Computed values

SnHf2 [Cmmm, No. 65], (100) in-plane biaxial strain of +2% by HSE06 → lowest optical phonon at the zone centre (negative if imaginary) 81.07 cm⁻¹
ordered Ba0.5Ca0.5As [P-6m2, No. 187] by r2SCAN (remark: doubtful: the gap is so narrow that the bands may be inverted) → hole mass (harmonic mean over directions) 0.686 m_e
GaAtCl [C2/m, No. 12] by r2SCAN+rVV10 shifted to the HSE06 gap → computed onset above band gap 0.04 eV, onset of direct absorption at 10 per μm 3.41 eV, direct absorption at 589 nm 0.00 per μm, efficiency of an ideal solar cell 0.5 μm thick by direct absorption 11.8 %
α-SeO2(100) covered by hexagonal WN(0001) by r2SCAN+rVV10 → shortest distance across 1.77 Å, interface dipole -1.34 eV
HgPb4F10 [R-3m, No. 166] by r2SCAN with spin–orbit coupling → valence spin splitting 0.00 meV, valence spin splitting coefficient α 0.00 eV Å, conduction spin splitting 0.00 meV, conduction spin splitting coefficient α 0.00 eV Å
NpCa2Na3S6 [C2/m, No. 12] by r2SCAN → effective density of valence states at 300 K 2.4e+20 per cm³, distance to the next valence band of its spin 0.11 eV, distance to the valence top of the other spin 0.58 eV
MoMnNaF6 [P-31c, No. 163] by r2SCAN+U → field gradient Vzz (Na) 0.32 ×10²¹ V/m², field gradient's asymmetry (Na) 0.00, quadrupole coupling size (Na) 0.814 MHz, highest NQR line (Na) 0.407 MHz, field gradient Vzz (Mn) 3.15 ×10²¹ V/m², field gradient's asymmetry (Mn) 0.00
Ca3BiP [Pnma], holes by r2SCAN with spin–orbit coupling (remark: The undoped crystal's own electrons and holes change the coefficient by 10 μV/K or more up to 10¹⁸ per cm³ at 900 K, and the second set's often at heavier doping and lower temperature too. Those values hang on the gap, and on giving electrons and holes the same relaxation time. r2SCAN usually makes a gap too narrow) → Seebeck coefficient at 300 K (doping 1e+18 per cm³) 397 μV/K, Seebeck coefficient at 300 K (doping 1e+19 per cm³) 216 μV/K, Seebeck coefficient at 300 K (doping 1e+20 per cm³) 103 μV/K, Seebeck coefficient at 300 K (doping 1e+21 per cm³) 31 μV/K
Bi2Mg2Ra [P-3m1, No. 164] by r2SCAN shifted to the HSE06 gap with spin–orbit coupling → computed onset above band gap 0.27 eV, onset of direct absorption at 10 per μm 1.53 eV, direct absorption at 589 nm 22 per μm, efficiency of an ideal solar cell 0.5 μm thick by direct absorption 3.8 %
In2Cu5S7 [C2, No. 5] by r2SCAN → plasma frequency 2.76 eV, rms Fermi velocity 3.11 ×10⁵ m/s, resistivity times mean free path 22.0 ×10⁻¹⁶ Ω m², lowest plasma frequency 2.56 eV, highest plasma frequency 2.93 eV, resistivity times mean free path along best axis 18.8 ×10⁻¹⁶ Ω m²
(In0.65Ga0.35)2O3 glass by r2SCAN+rVV10 (remark: a learned potential made the glass) → Cahill-Pohl minimum thermal conductivity at 300 K 0.92 W/(m K), Cahill-Pohl minimum thermal conductivity at high temperature 1.0 W/(m K), longitudinal speed of sound 4.95 km/s, transverse speed of sound 2.54 km/s
(100) NiTbSb2 surface [P4/nmm, No. 129], d_slab = 4.3 Å by PBEsol → mean distance to the nearest neighbour 2.649 Å, distance between the film's outermost nuclei 3.228 Å, shortest distance between two atoms 2.525 Å
BiPd3Ca2 [R-3m, No. 166] by r2SCAN → reflectance (450 nm) 53 %, reflectance (550 nm) 59 %, reflectance (633 nm) 62 %, reflectance (650 nm) 62 %
La2IrZn3 [Cm] by r2SCAN → volume 21.5 Å³/atom
Rb2NaZnBi2 [Ibam] by r2SCAN+rVV10 → formation energy -0.38 eV/atom
GaCl [Cmcm, No. 63], -0.8% strain applied along the [001] axis by PET-OMat-S+D3(BJ) (machine-learned potential) (remark: doubtful: it relaxed to a cell whose proportions differ from the given one's by over 8%) → lowest optical phonon at the zone centre (negative if imaginary) 60.24 cm⁻¹